1. MoGeSi (#107): MACE-MPA-0 (machine-learned potential) conventional cell volume (6 atoms) 86.85 Å³
2. TiWCu (#129): vdW-DF2 unit cell volume 94.37 Å³, number of formula units Z 2
3. Nb3W3Co6Ag (Cm): GGA-PBEsol cell volume (26 atoms) 346.8 Å³
4. LiZnBO3 (Cc): HSE volume of the conventional unit cell (24 atoms) 238.6 Å³
5. SrNiAs2 (Cmcm): r²SCAN+rVV10 conventional cell volume 315.4 Å³, number of atoms in the cell 16
6. ZrW2 (Fd-3m): EAM (force field) conventional cell volume (Z = 8) 444.3 Å³
7. lithium barium hydride (#221): MACE-MPA-0 (machine-learned potential) unit-cell volume 63.71 Å³, number of atoms in the cell 5
8. PbMg4Se5 (#44): r²SCAN volume of the unit cell (20 atoms) 569.9 Å³
9. Ti4Ru3Cu3 (#51): r²SCAN unit cell volume (20 atoms) 276.8 Å³
10. La3AgGeSe7 (P63): HSE cell volume V 629.3 Å³, number of formula units Z 2
11. Cu5O7 (#15): r²SCAN volume of the conventional unit cell 475.7 Å³, number of atoms in the cell 48
12. Mn3Co4Ga (P4/mmm): SevenNet-l3i5 (machine-learned potential) unit-cell volume (8 atoms) 93.09 Å³
13. BaCaCdO3 (Cmcm): r²SCAN cell volume V (Z = 4) 422.6 Å³
14. LuYMn4 (#216): r²SCAN cell volume V 469.4 Å³, number of formula units Z 4
15. BaAgHSe (#129): r²SCAN cell volume 179.0 Å³, number of formula units Z 2, volume per atom 22.37 Å³
16. Ruddlesden-Popper barium orthostannate: r²SCAN volume of the conventional unit cell (Z = 2) 230.3 Å³